crystal, symmetry, case, functional, remark, result, experimental value
RhPt2Cu, R-3m, -, DFT-r2SCAN, -, (ρλ)_max (worst transport axis) 10.2 ×10⁻¹⁶ Ω m²; current spin polarization 5 %, -
MgZr5Ir6, Immm, -, DFT-r2SCAN, -, main component Vzz of the EFG tensor at Mg -0.24 ×10²¹ V/m²; Mg quadrupolar coupling constant CQ (absolute value) 1.14 MHz; highest Mg NQR frequency 0.341 MHz, -
Fr2HgI2Cl2, P21/m, -, r²SCAN+rVV10, -, main component Vzz of the EFG tensor at Cl 9.66 ×10²¹ V/m²; (Vxx − Vyy)/Vzz at the Cl site 0.05; Cl quadrupolar coupling constant CQ (absolute value) 19.1 MHz; highest Cl NQR frequency 9.54 MHz, -
Ba2ZnAs2, Ibam, -, r²SCAN+rVV10, -, bulk modulus B0 43 GPa, -
PtIn6, P4/mmm, "cobalt dopant on a platinum site, substitution level 1/4", PBEsol+DMFT, -, largest lasting magnetic moment of any d shell in the paramagnetic regime 0.352 μ_B; largest instantaneous d-shell magnetic moment 1.424 μ_B, -
ZrSe3, P21/m, on the r2SCAN+rVV10 structure, "r²SCAN+rVV10 with independent particles and HSE06's gap, where absorption reaches 1 per μm", "by direct transitions alone, 0.61 eV above the indirect gap", computed Eg (optical) 1.64 eV, optical gap 1.25 eV (ZrSe3 type)
InSiS3, P-31m, negative charge carriers (e⁻), r²SCAN + spin-orbit coupling, -, "S (900 K, doping 1e+18 cm⁻³) -503 μV K⁻¹; S (900 K, doping 1e+19 cm⁻³) -313 μV K⁻¹; S (900 K, doping 1e+20 cm⁻³) -181 μV K⁻¹; S (900 K, doping 1e+21 cm⁻³) -104 μV K⁻¹", -
Zr4CN3, R-3m, shear strain of +1.5% between the [0001] and [1-100] directions, PET-MAD-S 1.6 (machine-learned potential), -, lowest zone-centre optic mode frequency (negative when imaginary) 112.7 1/cm, -